film of CuAu(101) on ZrO₂(100) (polar orthorhombic hafnia structure) by r²SCAN+rVV10 (remark: this method failed a lab check: a work of adhesion's change between two substrates) -> interfacial work of separation 0.86 J/m², Wad (capped at 2γ_metal) 0.86 J/m², contact angle 113 deg
fcc Pt(111)/hexagonal PbI₂(0001) [4H polytype] stack by r²SCAN+rVV10 (remark: this method failed a lab check: work of separation) -> interfacial work of separation 0.58 J/m²
film of CuZn(110) on ThO₂(110) (fluorite structure) by r²SCAN+rVV10 (remark: this method failed a lab check: a work of adhesion's change between two substrates) -> interfacial work of separation 0.94 J/m², Wad (capped at 2γ_metal) 0.94 J/m², contact angle 115 deg
film of Pd(111) on La₂SiO₅(1̄01) (X1 oxyorthosilicate structure) by r²SCAN+rVV10 (remark: this method failed a lab check: a work of adhesion's change between two substrates) -> interfacial work of separation 1.17 J/m², Wad (capped at 2γ_metal) 1.17 J/m², contact angle 112 deg